First-principles data

According to r²SCAN+rVV10, Ca2RhGa in No. 160 has an interband imaginary permittivity ε″ at 0.5 eV of 83, an interband imaginary permittivity ε″ at 0.75 eV of 20, an interband imaginary permittivity ε″ at 1 eV of 8.1, an interband imaginary permittivity ε″ at 1.25 eV of 8.8, an interband imaginary permittivity ε″ at 1.5 eV of 12 and an interband imaginary permittivity ε″ at 2 eV of 8.4.
At the DFT (r2SCAN) level, Ti4Ru3Zn in No. 47 shows an interband imaginary permittivity ε″ at 0.5 eV of 17, an interband imaginary permittivity ε″ at 0.75 eV of 21, an interband imaginary permittivity ε″ at 1 eV of 28, an interband imaginary permittivity ε″ at 1.25 eV of 32, an interband imaginary permittivity ε″ at 1.5 eV of 37 and an interband imaginary permittivity ε″ at 2 eV of 31.
According to DFT (r2SCAN), UOs2 in No. 194 has an interband imaginary permittivity ε″ at 0.5 eV of 116, an interband imaginary permittivity ε″ at 0.75 eV of 89, an interband imaginary permittivity ε″ at 1 eV of 66, an interband imaginary permittivity ε″ at 1.25 eV of 49, an interband imaginary permittivity ε″ at 1.5 eV of 42 and an interband imaginary permittivity ε″ at 2 eV of 37.
At the DFT (r2SCAN) level, La3Pd2Ge3 in No. 63 shows an interband imaginary permittivity ε″ at 3 eV of 12 and an interband imaginary permittivity ε″ at 5 eV of 8.9.